Simulation summary

cesium silver bismuth chloride double perovskite (Fm-3m, No. 225)
functional: r²SCAN+rVV10
unit-cell volume: 1232 Å³
number of formula units Z: 4

Ta4WNb (P4/mmm, No. 123)
functional: DFT-PBEsol
unit-cell volume (6 atoms): 103.4 Å³
volume per atom: 17.23 Å³

YPd2As2 (I4/mmm, No. 139)
functional: DFT (r2SCAN)
unit-cell volume: 184.7 Å³
number of atoms in the cell: 10
volume per atom: 18.47 Å³

NiIr3Si2 (P-4m2, No. 115)
functional: DFT (r2SCAN)
unit-cell volume (Z = 1): 85.02 Å³

Na2La3Fe3O12 (P1, No. 1)
functional: r²SCAN+U
unit-cell volume (20 atoms): 235.4 Å³

theta-aluminum oxide
functional: PET-MAD-S 1.6 (machine-learned potential)
unit-cell volume: 187.3 Å³
number of atoms in the cell: 20

α-ThSi2-type lanthanum disilicide
functional: DFT (r2SCAN)
unit-cell volume (12 atoms): 261.5 Å³

W17InAs2 (I-4m2, No. 119)
functional: DFT (r2SCAN)
unit-cell volume (Z = 2): 677.6 Å³

LaGeO3Cl (C2/m, No. 12)
functional: DFT (r2SCAN)
unit-cell volume (24 atoms): 388.3 Å³

Ba4GaGe7 (P-6m2, No. 187)
functional: DFT (r2SCAN)
unit-cell volume: 336.7 Å³
number of formula units Z: 1
volume per atom: 28.06 Å³

KPtCuC4 (Cmme)
functional: r²SCAN+rVV10
unit-cell volume (28 atoms): 468.4 Å³

FeSc2Si2 (Immm)
functional: DFT (r2SCAN)
unit-cell volume (10 atoms): 158.9 Å³